## Na2AgBi3ZrS8 [C2/m]
HSE06 results
unit cell volume: 728.5 Å³
number of formula units Z: 2

## LuAuSi [P63/mmc]
r²SCAN results
unit cell volume (Z = 2): 117.7 Å³
volume per atom: 19.61 Å³

## HgZn2S3 [Cc]
r²SCAN+rVV10 results
unit cell volume: 508.3 Å³
number of atoms in the cell: 24

## FeSi-type ZrSb
r²SCAN+rVV10 results
unit cell volume: 180.8 Å³
number of formula units Z: 4